Simulation summary

A (100)-oriented surface of tetragonal Pd₅Sc₄Ca (space group P4/mmm, #123) (5 Pd termination above CaSc₄) was studied in r2SCAN, where its vacuum work function equals 4.45 eV. Within r2SCAN+rVV10, monoclinic HfNaRbS₃ (space group C2/c, #15) is found to have an average QTAIM charge of Rb of 0.83 e, an average QTAIM charge of Na of 0.86 e, an average QTAIM charge of Hf of 2.18 e and an average QTAIM charge of S of -1.29 e. Within r2SCAN, monoclinic InPd₈Mn₂ (space group C2/m, #12) is found to have a resistivity–mean free path product along the worst axis of 25.2 ×10⁻¹⁶ Ω m². The point defect V(Bi) in monoclinic Bi₂CaO₄ (space group C2/c, #15) (8f position, fractional coordinates 0.08, 0.26, 0.99, synthesis conditions most favouring the defect) was studied in r2SCAN with HSE06 band edges (remark: further charges may be stable), where its formation energy at the VBM for charge state +2 equals 1.92 eV, its formation energy at the VBM for charge state +1 equals 2.76 eV, its formation energy at the VBM for charge state 0 equals 3.96 eV, its formation energy at the VBM for charge state -1 equals 5.30 eV, its formation energy at the VBM for charge state -2 equals 6.72 eV and its formation energy at the VBM for charge state -3 equals 8.47 eV. Within r2SCAN, tetragonal Ga₅ZnMg (space group P4/mmm, #123) is found to have a distance between the nearest zinc and gallium atoms of 2.63 Å and a distance between the nearest magnesium and gallium atoms of 2.88 Å. Within r2SCAN with HSE06 band edges, the point defect Al(Si) in monoclinic Ti₂La₂SiO₉ (space group C2/m, #12) (growth conditions giving the lowest defect formation energy) is found to have a formation energy at the VBM for charge state 0 of 2.16 eV and a formation energy at the VBM for charge state -1 of 3.10 eV. monoclinic V₃Si₂O₈ (space group Pc, #7) was studied in r2SCAN+U, where its average volume per atom equals 10.1 Å^3/atom. triclinic AlGaMgTe₂Se₂ (space group P1, #1) was studied in r2SCAN and r2SCAN+rVV10, where its ε(0) equals 9.0. monoclinic BiCsN (space group C2/m, #12) was studied in revTPSS, where its electronic density of states near the Fermi level (within about 0.4 eV) equals 0.617 states/eV per atom. Within isotropic Eliashberg theory in r2SCAN, hexagonal Al₄Ba₄Ge₃Si (space group P6₃/mmc, #194) is found to have a superconducting critical temperature Tc from the isotropic Eliashberg equations of 5.6 K. Within r2SCAN+rVV10 with HSE06 band edges, CoSi₂(110) (Fm3̄m) on a Bi₂SiO₅(100) (Cmc2₁) substrate (remark: this method failed a lab check: a barrier's change between two metals on one substrate) is found to have a p-type barrier height of 2.54 eV. orthorhombic SrBaGe (space group Pnma, #62) was studied in r2SCAN, where its energy separation between the two highest valence bands equals 0.21 eV. Within r2SCAN, monoclinic Mo₂Ta₆Hf (space group C2/m, #12) is found to have a distance between the nearest tantalum and molybdenum atoms of 2.73 Å and a distance between the nearest hafnium and molybdenum atoms of 2.89 Å. Within r2SCAN, orthorhombic HgLi₂SiO₄ (space group Pmn2₁, #31) is found to have a net magnetic moment μ of 0.00 μB/atom. tetragonal BiSr₄P₂ (space group I4̄2d, #122) was studied in r2SCAN+rVV10, where its density of states at the Fermi energy equals 0.82 per eV per atom. Within r2SCAN, monoclinic Cu₂CoSc₈ (space group C2/m, #12) is found to have an average volume per atom of 20.0 Å^3/atom. Within the study of a defect in DD-RSH-CAM (with r2SCAN's lattice and size correction), the point defect Sn(Zn) in tetragonal SnZn₂GeP₄ (space group I4̄, #82) is found to have a DD-RSH-CAM donor transition level below the conduction band minimum of 0.15 eV and a deepest defect level from the nearest band edge (DD-RSH-CAM) of 0.76 eV. monoclinic PdBaSe₂O₆ (space group C2/c, #15) was studied in r2SCAN, where its lowest zone-center optical phonon frequency (negative if imaginary) equals 30.65 1/cm, its one-third of the trace of the high-frequency dielectric tensor equals 3.609 and its isotropically averaged refractive index n(λ → ∞) equals 1.900. orthorhombic Al₃PdNb₁₂ (space group Pmmm, #47) was studied in r2SCAN, where its unscreened Drude plasma energy equals 2.88 eV, its lowest principal unscreened plasma frequency equals 2.47 eV, its lowest plasmon excitation energy equals 19.17 eV, its Q_LSP (−ε′/ε″) at 633 nm equals 0.27, its solar-weighted absorptance of an optically thick sample equals 34 % and its daylight transmission at 10 nm thickness equals 17 %. orthorhombic YLi₅S₄ (space group Immm, #71) was studied in r2SCAN, where its energy above hull (E_hull) equals 44 meV per atom, its cohesive energy of the solid equals 4.09 eV atom⁻¹ and its mass density equals 2.26 g/cm^3. Ca3Mg2Ag6 (space group Im-3m) was studied in r2SCAN, where its average Bader volume per Ca atom equals 17.7 Å^3, its average Bader volume per Mg atom equals 12.3 Å^3 and its average Bader volume per Ag atom equals 29.2 Å^3. Within r2SCAN+U, La2NiMnO6 (space group R32) is found to have an average volume per atom of 11.7 Å^3/atom. Within r2SCAN+rVV10, the Ti₃Al(101̄0) (P6₃/mmc)/BAs(110) (F4̄3m) interface is found to have a d_min (film–substrate) of 2.28 Å and an interface dipole Δ of -0.351 eV. orthorhombic CaSb₃F₁₅ (space group P2₁2₁2₁, #19) was studied in r2SCAN, where its average QTAIM charge of Ca equals 1.75 e, its average QTAIM charge of Sb equals 3.04 e and its average QTAIM charge of F equals -0.72 e. SmPdSb2 (space group P4/nmm) was studied in r2SCAN (remark: 4f moments left out), where its net magnetic moment μ equals 0.00 μB/atom. rhombohedral Zn₃YCs₂F₁₂ (space group R3̄m, #166) was studied in r2SCAN, where its spectral width of the hyperbolic regime equals 0.69 eV and its average interband dielectric loss factor ε″ over the 800–2500 nm band equals 1.6. The point defect I(Te) (site 1 of 4) in triclinic Zr₂HfSe₂Te₄ (space group P1, #1) (substituted fraction x = 1/16) was studied in r2SCAN (remark: doubtful: it includes the strain energy of another functional's geometry), where its substitutional energy equals -0.24 eV. monoclinic NH₄YbP₂O₇ (space group P2₁/c, #14) was studied in HSE06, where its calculated min. direct gap equals 4.95 eV. Within r2SCAN+rVV10 with HSE06 band edges, the point defect Sb(In) in tetragonal AlInSb₂ (space group I4̄2d, #122) (growth conditions giving the lowest defect formation energy) (remark: further charges may be stable) is found to have a ΔHf (EF = E_VBM + Eg/2) of 1.40 eV. tetragonal Al₂AsSb (space group P4̄m2, #115) (under biaxial strain of +1.2% in the (001) plane) was studied in PBEsol, where its lowest zone-center optical phonon frequency (negative if imaginary) equals 74.94 1/cm, its directionally averaged lattice thermal conductivity κL at 300 K equals 36.98 W/m-K, its κ_lat ⊥ c at 300 K equals 38.78 W/m-K, its lattice thermal conductivity in the c direction at 300 K equals 33.40 W/m-K and its average lattice thermal conductivity of the isotopically pure crystal at 300 K equals 37.59 W/m-K. Within r2SCAN+rVV10, triclinic C₃₆H₂₄N₆O₈S₄Zn₂ (space group P1̄, #2) is found to have a calculated min. direct gap of 3.07 eV. a Ga₀.₃₇₅In₀.₆₂₅As/In₀.₃₇₅Al₀.₃₇₅Ga₀.₂₅As₀.₃₁₂₅Sb₀.₆₈₇₅ heterostructure, coherently strained to (001)-oriented In₀.₆₂₅Al₀.₃₇₅As was studied in HSE06 + SOC, where its conduction-band offset (In0.375Al0.375Ga0.25As0.3125Sb0.6875 minus Ga0.375In0.625As) equals 0.854 eV, its valence-band offset (Ga0.375In0.625As minus In0.375Al0.375Ga0.25As0.3125Sb0.6875) equals -0.515 eV, its calculated bandgap of Ga0.375In0.625As equals 0.514 eV and its calculated bandgap of In₀.₃₇₅Al₀.₃₇₅Ga₀.₂₅As₀.₃₁₂₅Sb₀.₆₈₇₅ equals 0.853 eV.